Computed values

Crystal & Symmetry & Functional & Unit cell volume [Å³] & Number of atoms in the cell \\
\hline
SnHfO4 & Cmmm & LDA & 144.0 & 12 \\